First-principles data

Task: estimate the PBEsol+DMFT result for TiWGe (space group P-62m).
Answer: Sommerfeld coefficient 6.279 mJ/(mol K²)

Q: What does PBEsol+DMFT give for MoAl (space group Fd-3m)?
A: The Sommerfeld coefficient is 1.238 mJ/(mol K²).

Task: estimate the PBEsol+DMFT result for Co2Cu2GaSb (space group P-6m2).
Answer: Sommerfeld coefficient 15.474 mJ/(mol K²)

Task: estimate the PBEsol+DMFT result for BaSrNiVO6 (space group F-43m).
Answer: Sommerfeld coefficient 24.20 mJ/(mol K²)

Task: estimate the PBEsol+DMFT result for CoNiP (space group P4/nmm).
Answer: Sommerfeld coefficient 2.457 mJ/(mol K²)

Q: What does PBEsol+DMFT give for PdNi6Si4 (space group P3m1) (on the lattice of PdNi6Ge4)?
A: The Sommerfeld coefficient is 21.91 mJ/(mol K²).

Q: What does PBEsol+DMFT give for Co2NiAl3 (space group Cmmm)?
A: The Sommerfeld coefficient is 14.868 mJ/(mol K²).

Q: What does PBEsol+DMFT give for HfTi2Zn3 (space group P4/mmm)?
A: The Sommerfeld coefficient is 3.810 mJ/(mol K²).

Task: estimate the PBEsol+DMFT result for TiIn3 (space group I4/mmm).
Answer: Sommerfeld coefficient 5.644 mJ/(mol K²)

Q: What does PBEsol+DMFT give for VAu (space group P2_1/m)?
A: The Sommerfeld coefficient is 5.626 mJ/(mol K²).

Task: estimate the PBEsol+DMFT result for Cr8N (space group P4_2/mnm).
Answer: Sommerfeld coefficient 30.204 mJ/(mol K²)

Q: What does PBEsol+DMFT give for MnGa2Al6 (space group P-62m)?
A: The Sommerfeld coefficient is 7.425 mJ/(mol K²).

Experiment gives Ni3MgC (Pm-3m) a Sommerfeld coefficient of 30.09 mJ/(mol K²) (cubic anti-perovskite).
Task: estimate the PBEsol+DMFT result for cubic antiperovskite Ni3MgC.
Answer: Sommerfeld coefficient 14.810 mJ/(mol K²)

Q: What does PBEsol+DMFT give for Fe8P2Sb5As (space group Cm)?
A: The Sommerfeld coefficient is 109.97 mJ/(mol K²).

Q: What does PBEsol+DMFT give for VMo (space group Fd-3m)?
A: The Sommerfeld coefficient is 4.482 mJ/(mol K²).

Task: estimate the PBEsol+DMFT result for Ba3Ti2S6 (space group I4/mmm).
Answer: Sommerfeld coefficient 28.51 mJ/(mol K²)